First-principles data

Ru6V5Mg in #71; r2SCAN meta-GGA; total magnetic moment: 2.0 μB/formula unit
As8S9Cl2 in #1; r2SCAN+D4; total spin moment: 0.00 μB per formula unit
Pa2LuBa2CsO9 in #164; r2SCAN meta-GGA; net moment per formula unit: 0.00 μB
CoV2YH6 in #38; GGA-PBEsol (remark: another spin order may be lower); magnetic moment: 0.77 μB per formula unit